DFT results

HSE06 gives tetragonal Gd4ReBr4 [P4/ncc] a calculated band gap of 0.51 eV.
HSE06 predicts that rhombohedral GdB3O6 (gadolinium metaborate) [R-3c] has a calculated band gap of 6.01 eV.
HISS predicts that orthorhombic TiHfCN [Pmm2] (in the TiNbCN lattice) has a calculated band gap of 0.00 eV.
BLYP predicts that monoclinic W2Pt2AlCu [P21/m] (under biaxial strain of -3% in the (001) plane, other dimensions fixed) has a calculated band gap of 0.00 eV.
optB88-vdW predicts that the tetragonal HfGaAl (001) surface [P4/nmm] (20.9 Å thick layer) has a calculated band gap of 0.00 eV.
DD-r2SCANH with spin-orbit coupling gives tetragonal VSbO4 (vanadium antimonate) [I41/amd] a calculated band gap of 2.37 eV.
HSEsol+SOC predicts that tetragonal RhPd2In3 [P4/mmm] has a calculated band gap of 0.00 eV.
r²SCAN predicts that orthorhombic Ba3WN4 [Pnma] has a calculated band gap of 2.47 eV.